At the r²SCAN level, rhombohedral K$_{3}$NaOsO$_{6}$ (R$\bar{3}$c) shows a spin-orbit-corrected cohesive energy E$_{coh}$ of 4.17 eV atom⁻¹.